Computed values

| Formula | Symmetry | System | Functional | Remark | Result |
|---|---|---|---|---|---|
| Mg2CaAs2 | P-3m1 | interstitial Mg | r2SCAN with HSE06 band edges | further charges may be stable | trap level E_t − E_v (+1/+2) 1.80 eV; trap depth E_c − E_t (+1/+2) 0.11 eV; trap level E_t − E_v (0/+1) 1.88 eV; trap depth E_c − E_t (0/+1) 0.03 eV |
| SnBa2 | Pnma | interstitial H atom | r2SCAN with HSE06 band edges | further charges may be stable | trap level E_t − E_v (-1/+1) 0.04 eV; trap depth E_c − E_t (-1/+1) 0.32 eV |